DFT results

DFT-PBE run on tetragonal CdPbSe2 (cadmium lead selenide) (P-4m2, no. 115) finished: wavenumber of the lowest-lying optical phonon at the Brillouin zone centre (negative if imaginary) = 33.55 cm-1
PBE+D3 run on hexagonal ordered AlSe0.5S0.5 (P-6m2, no. 187) finished: wavenumber of the lowest-lying optical phonon at the Brillouin zone centre (negative if imaginary) = 23.26 cm-1
DFT-PBE run on rhombohedral ScYN2 (scandium yttrium nitride) (R3m, no. 160) finished: wavenumber of the lowest-lying optical phonon at the Brillouin zone centre (negative if imaginary) = 114.9 cm-1
PET-OMAD-S (machine-learned potential) run on Heusler LiPd2Ge (Fm-3m) finished: wavenumber of the lowest-lying optical phonon at the Brillouin zone centre (negative if imaginary) = 132.6 cm-1